Within r²SCAN, PtCoLa<sub>2</sub>N [P4/mmm] is found to have a magnetic transition temperature from mean-field theory (MFT) of 834 K, a paramagnetic Curie–Weiss temperature of 327 K and a magnon band width of 708 meV. Within r2SCAN+U, CsMnCl<sub>3</sub>·2H<sub>2</sub>O [Pcca] is found to have a magnetic transition temperature from mean-field theory (MFT) of 33 K and a paramagnetic Curie–Weiss temperature of -34 K. GaSc<sub>6</sub>Sb<sub>2</sub> [P-62m] was studied in r²SCAN, where its magnetic transition temperature from mean-field theory (MFT) equals 869 K, its paramagnetic Curie–Weiss temperature equals 844 K and its magnon band width equals 897 meV. Li6Fe2O7 [P-1] was studied in r²SCAN, where its magnetic transition temperature from mean-field theory (MFT) equals 601 K, its paramagnetic Curie–Weiss temperature equals -581 K, its magnon band width equals 80 meV, its spin-wave velocity v<sub>sw</sub> (maximum) equals 32 km/s and its minimum spin-wave velocity equals 7.0 km/s.